Computed values

According to the study of doping limits (r2SCAN+rVV10, against HSE06's band edges), Ga2SiSe (space group I-42d) has a p-type doping limit above the VBM of 0.32 eV and an n-type dopability limit below the conduction-band minimum (CBM) of 0.51 eV.

According to the study of doping limits (r2SCAN, against HSE06's band edges), Al2CS (space group Pna2_1, no. 33) has a p-type doping limit above the VBM of 1.09 eV, an n-type dopability limit below the conduction-band minimum (CBM) of 0.34 eV and a min(n-type doping limit below CBM, p-type doping limit above VBM) of 0.34 eV.

At the the study of doping limits (r2SCAN+rVV10, against HSE06's band edges) level, Mg2SeS (space group R-3m) shows a p-type doping limit above the VBM of -0.22 eV, an n-type dopability limit below the conduction-band minimum (CBM) of -0.07 eV and a max(n-type doping limit below CBM, p-type doping limit above VBM) of -0.07 eV.

At the the study of doping limits (r2SCAN, against HSE06's band edges) level, YB3C3 (space group Pm-3n) shows a p-type doping limit above the VBM of -1.15 eV and an n-type dopability limit below the conduction-band minimum (CBM) of 1.03 eV.

According to the study of doping limits (r2SCAN+rVV10, against HSE06's band edges), monoclinic InGaO3 has a p-type doping limit above the VBM of 0.80 eV, an n-type dopability limit below the conduction-band minimum (CBM) of -1.68 eV and a min(n-type doping limit below CBM, p-type doping limit above VBM) of -1.68 eV.